Calculated properties

| compound | functional | remark | result |
|---|---|---|---|
| Ge/AlAs0.4375P0.4375Sb0.125 on Ge(110) | HSE06 + SOC | - | E<sub>v</sub>(Ge) - E<sub>v</sub>(AlAs<sub>0.4375</sub>P<sub>0.4375</sub>Sb<sub>0.125</sub>) 1.142 eV; computed bandgap of Ge 0.716 eV; computed bandgap of AlAs<sub>0.4375</sub>P<sub>0.4375</sub>Sb<sub>0.125</sub> 1.731 eV |
| Ba0.5Ca0.5SnO3/PbTiO3 on Ba0.5Ca0.5SnO3(001) | a dielectric-dependent hybrid + SOC | - | E<sub>v</sub>(Ba<sub>0.5</sub>Ca<sub>0.5</sub>SnO<sub>3</sub>) - E<sub>v</sub>(PbTiO<sub>3</sub>) -1.806 eV; computed bandgap of Ba<sub>0.5</sub>Ca<sub>0.5</sub>SnO<sub>3</sub> 4.005 eV; computed bandgap of PbTiO<sub>3</sub> 2.296 eV |
| β-Al<sub>0.5</sub>In<sub>0.25</sub>Ga<sub>1.25</sub>O<sub>3</sub>/β-Al<sub>x</sub>In<sub>1−x</sub>GaO<sub>3</sub> (x = 0.5) heterojunction, pseudomorphic on β-Al<sub>0.5</sub>In<sub>0.5</sub>GaO<sub>3</sub>(001) | a dielectric-dependent hybrid + SOC | this method failed a lab check: barrier for holes | E<sub>v</sub>(β-Al<sub>0.5</sub>In<sub>0.25</sub>Ga<sub>1.25</sub>O<sub>3</sub>) - E<sub>v</sub>(β-Al<sub>0.5</sub>In<sub>0.5</sub>GaO<sub>3</sub>) -0.0804 eV |
| β-Al1.5Ga0.5O3/β-Al0.5Ga1.5O3 on β-Al1.5Ga0.5O3(010) | a dielectric-dependent hybrid + SOC | this method failed a lab check: barrier for holes | E<sub>v</sub>(β-Al<sub>1.5</sub>Ga<sub>0.5</sub>O<sub>3</sub>) - E<sub>v</sub>(β-Al<sub>0.5</sub>Ga<sub>1.5</sub>O<sub>3</sub>) -0.240 eV |
| BaSnO<sub>3</sub>/BaZrO<sub>3</sub> heterojunction, pseudomorphic on SrHfO<sub>3</sub>(001) | a dielectric-dependent hybrid + SOC | - | E<sub>v</sub>(BaSnO<sub>3</sub>) - E<sub>v</sub>(BaZrO<sub>3</sub>) -0.121 eV; computed bandgap of BaSnO<sub>3</sub> 3.259 eV; computed bandgap of BaZrO<sub>3</sub> 5.305 eV |
| GaAs/In<sub>0.4375</sub>Al<sub>0.4375</sub>Ga<sub>0.125</sub>P heterojunction, pseudomorphic on GaAs(001) | HSE06 + SOC | - | E<sub>v</sub>(GaAs) - E<sub>v</sub>(In<sub>0.4375</sub>Al<sub>0.4375</sub>Ga<sub>0.125</sub>P) 0.724 eV; computed bandgap of GaAs 1.304 eV; computed bandgap of In<sub>0.4375</sub>Al<sub>0.4375</sub>Ga<sub>0.125</sub>P 2.164 eV |
| YScO<sub>3</sub>/K<sub>0.5</sub>Na<sub>0.5</sub>Ta<sub>0.25</sub>Nb<sub>0.75</sub>O<sub>3</sub> heterojunction, pseudomorphic on YScO<sub>3</sub>(001) | a dielectric-dependent hybrid + SOC | - | E<sub>v</sub>(YScO<sub>3</sub>) - E<sub>v</sub>(K<sub>0.5</sub>Na<sub>0.5</sub>Ta<sub>0.25</sub>Nb<sub>0.75</sub>O<sub>3</sub>) -0.050 eV; computed bandgap of YScO<sub>3</sub> 6.718 eV; computed bandgap of K<sub>0.5</sub>Na<sub>0.5</sub>Ta<sub>0.25</sub>Nb<sub>0.75</sub>O<sub>3</sub> 3.186 eV |
| KTa<sub>x</sub>Nb<sub>1−x</sub>O<sub>3</sub> (x = 0.25)/SrHf<sub>x</sub>Sn<sub>1−x</sub>O<sub>3</sub> (x = 0.75) heterojunction, pseudomorphic on SrHf<sub>0.75</sub>Sn<sub>0.25</sub>O<sub>3</sub>(001) | a dielectric-dependent hybrid + SOC | - | E<sub>v</sub>(KTa<sub>0.25</sub>Nb<sub>0.75</sub>O<sub>3</sub>) - E<sub>v</sub>(SrHf<sub>0.75</sub>Sn<sub>0.25</sub>O<sub>3</sub>) 0.777 eV; computed bandgap of KTa<sub>0.25</sub>Nb<sub>0.75</sub>O<sub>3</sub> 2.862 eV; computed bandgap of SrHf<sub>0.75</sub>Sn<sub>0.25</sub>O<sub>3</sub> 6.666 eV |
| Al<sub>0.5625</sub>Ga<sub>0.4375</sub>As<sub>0.3125</sub>Sb<sub>0.6875</sub>/GaSb heterojunction, pseudomorphic on GaSb(001) | HSE06 + SOC | - | E<sub>v</sub>(Al<sub>0.5625</sub>Ga<sub>0.4375</sub>As<sub>0.3125</sub>Sb<sub>0.6875</sub>) - E<sub>v</sub>(GaSb) -0.316 eV; computed bandgap of Al<sub>0.5625</sub>Ga<sub>0.4375</sub>As<sub>0.3125</sub>Sb<sub>0.6875</sub> 1.063 eV; computed bandgap of GaSb 0.589 eV |
| Zn<sub>0.5625</sub>Mg<sub>0.4375</sub>S<sub>0.6875</sub>Se<sub>0.3125</sub>/Ge heterojunction, pseudomorphic on Ge(110) | HSE06 + SOC | - | E<sub>v</sub>(Zn<sub>0.5625</sub>Mg<sub>0.4375</sub>S<sub>0.6875</sub>Se<sub>0.3125</sub>) - E<sub>v</sub>(Ge) -2.32 eV; computed bandgap of Zn<sub>0.5625</sub>Mg<sub>0.4375</sub>S<sub>0.6875</sub>Se<sub>0.3125</sub> 3.18 eV; computed bandgap of Ge 0.716 eV |
| β-(Al<sub>x</sub>Ga<sub>1−x</sub>)<sub>2</sub>O<sub>3</sub> (x = 0.375)/β-(Al<sub>x</sub>Ga<sub>1−x</sub>)<sub>2</sub>O<sub>3</sub> (x = 0.625) heterojunction, pseudomorphic on β-Al<sub>1.5</sub>Ga<sub>0.5</sub>O<sub>3</sub>(−201) | a dielectric-dependent hybrid + SOC | this method failed a lab check: barrier for holes | E<sub>v</sub>(β-Al<sub>0.75</sub>Ga<sub>1.25</sub>O<sub>3</sub>) - E<sub>v</sub>(β-Al<sub>1.25</sub>Ga<sub>0.75</sub>O<sub>3</sub>) 0.155 eV |
| GaP<sub>1−x</sub>Sb<sub>x</sub> (x = 0.3125)/GaP<sub>1−x</sub>Sb<sub>x</sub> (x = 0.5) heterojunction, pseudomorphic on GaAs(001) | HSE06 + SOC | - | E<sub>v</sub>(GaP<sub>0.6875</sub>Sb<sub>0.3125</sub>) - E<sub>v</sub>(GaP<sub>0.5</sub>Sb<sub>0.5</sub>) -0.229 eV; computed bandgap of GaP<sub>0.6875</sub>Sb<sub>0.3125</sub> 1.456 eV; computed bandgap of GaP<sub>0.5</sub>Sb<sub>0.5</sub> 1.251 eV |